Computed values

r²SCAN gives Al3 Hf1 Ni1 Ru2 Zr2 in No. 38 a unit cell volume (Z = 2) of 297.2 Å³.